Computed values

Q: What does DFT-r2SCAN give for Sn3Se4 (space group C2/m)?
A: The unit-cell volume is 392.4 Å³ and the number of formula units Z is 2.

Task: estimate the DFT-r2SCAN result for La2Pd6Sb (space group Fm-3m).
Answer: conventional cell volume 739.8 Å³ and number of formula units Z 4

Task: estimate the rigid-ion Morse (force field) result for Mg1 O5 Ti1 Zr1 (space group C2/m, no. 12).
Answer: unit cell volume (32 atoms) 408.9 Å³ and volume per atom 12.78 Å³

Task: estimate the DFT-HSE06 result for Al1 Lu3 O6 (space group Cmc21, no. 36).
Answer: conventional cell volume (Z = 4) 499.7 Å³